r2SCAN gives Al<sub>4</sub>Ga<sub>2</sub>Ba (space group Cmmm, no. 65) a Ga–Al nearest-neighbor distance of 2.63 Å and a Ba–Ga nearest-neighbor distance of 3.45 Å.

r²SCAN+rVV10 predicts that BiDy<sub>2</sub>Na<sub>3</sub>Te<sub>6</sub> (space group C2/m, no. 12) has a Dy–Te nearest-neighbor distance of 3.08 Å, a Bi–Te nearest-neighbor distance of 3.12 Å and a Na–Te nearest-neighbor distance of 3.19 Å.

r2SCAN gives MgCr<sub>3</sub>S<sub>6</sub>O<sub>24</sub> (space group R3, no. 146) a S–O nearest-neighbor distance of 1.44 Å, a Cr–O nearest-neighbor distance of 1.90 Å and a Mg–O nearest-neighbor distance of 2.03 Å.

r2SCAN predicts that Zn<sub>5</sub>CuCo<sub>2</sub>Sc<sub>2</sub> (space group P4/mbm, no. 127) has a Co–Zn nearest-neighbor distance of 2.46 Å, a Sc–Co nearest-neighbor distance of 2.51 Å and a Cu–Zn nearest-neighbor distance of 2.71 Å.